First-principles data

At the HISS level, InGa2AlN2P2 (Pm) shows an energy of mixing from Ga3AlN2P2 and In3AlN2P2 in the Amm2 structure of 18.75 meV/atom.